Computed values

HSE06 gives Ti2Pt (I4/mmm) a frequency of the lowest Γ-point optical mode (negative values denote imaginary frequencies) of 146.2 1/cm. r²SCAN gives ZrV4W (F-43m) (at 6 GPa) a frequency of the lowest Γ-point optical mode (negative values denote imaginary frequencies) of 158.4 1/cm.